AlMn5 (Cmmm) by r2SCAN meta-GGA -> elastic constant (C11) 128 GPa, elastic constant (C12) 58.2 GPa, elastic constant (C13) 36.7 GPa, elastic constant (C22) 111 GPa, elastic constant (C23) 59.1 GPa, elastic constant (C33) 121 GPa
CsCl-type LiHg (Pm-3m) by r2SCAN meta-GGA -> elastic constant (C11) 49.5 GPa, elastic constant (C12) 29.7 GPa, elastic constant (C44) 28.6 GPa